First-principles data

Q: What does HSE06 give for P(Si) in glassy Si–N–O (40 at.% Si, 40 at.% N and 20 at.% O) (averaged over sites) (remark: this method failed its lab check in oxides; a learned potential made the glass)?
A: The Anderson effective correlation energy U for the 0 charge state is -0.62 eV.

Q: What does HSE06 give for S on Si's site in amorphous SiO2 (mean over sites) (remark: this method failed its lab check; a learned potential made the glass; HSE06 spreads holes too much in silica)?
A: The Anderson effective correlation energy U for the +1 charge state is -1.06 eV and the Anderson effective correlation energy U for the 0 charge state is 3.56 eV.

Q: What does HSE06 give for V(O) in glassy Zr–Si–O (16.7 at.% Zr, 16.7 at.% Si and 66.7 at.% O) (averaged over sites) (remark: this method failed its lab check; a learned potential made the glass)?
A: The Anderson effective correlation energy U for the +1 charge state is -0.45 eV.

Task: estimate the HSE06 result for S(N) in glassy silicon-nitrogen (42.9 at.% Si and 57.1 at.% N) (averaged over sites) (remark: this method failed its lab check in oxides; a learned potential made the glass; only 3 of 6 sites gave a value).
Answer: Anderson effective correlation energy U for the 0 charge state 0.14 eV

Task: estimate the HSE06 result for Ti(i) in glassy Al–N (50 at.% Al and 50 at.% N) (averaged over sites) (remark: this method failed its lab check in oxides; a learned potential made the glass).
Answer: Anderson effective correlation energy U for the +2 charge state 0.77 eV and Anderson effective correlation energy U for the +1 charge state 0.53 eV

Task: estimate the HSE06 result for Cl(i) in glassy Al–N–O (42.9 at.% Al, 14.3 at.% N and 42.9 at.% O) (averaged over sites) (remark: this method failed its lab check in oxides; a learned potential made the glass; only 3 of 6 sites gave a value).
Answer: Anderson effective correlation energy U for the 0 charge state -0.31 eV

Task: estimate the HSE06 result for As(In) in glassy In–Ga–Zn–O (14.3 at.% In, 14.3 at.% Ga, 14.3 at.% Zn and 57.1 at.% O) (averaged over sites) (remark: this method failed its lab check; a learned potential made the glass).
Answer: Anderson effective correlation energy U for the +1 charge state -1.20 eV

Q: What does HSE06 give for Ag(i) in glassy Al–O (40 at.% Al and 60 at.% O) (averaged over sites) (remark: this method failed its lab check; a learned potential made the glass)?
A: The Anderson effective correlation energy U for the +1 charge state is 4.01 eV and the Anderson effective correlation energy U for the 0 charge state is -0.28 eV.

Task: estimate the HSE06 result for P(Sc) in glassy Sc–O (40 at.% Sc and 60 at.% O) (averaged over sites) (remark: this method failed its lab check; a learned potential made the glass).
Answer: Anderson effective correlation energy U for the +1 charge state -2.20 eV

Q: What does HSE06 give for Nb(Si) in glassy Si–N–O (36.4 at.% Si, 18.2 at.% N and 45.5 at.% O) (averaged over sites) (remark: this method failed its lab check in oxides; a learned potential made the glass; HSE06 spreads holes too much in silica)?
A: The Anderson effective correlation energy U for the 0 charge state is 1.90 eV.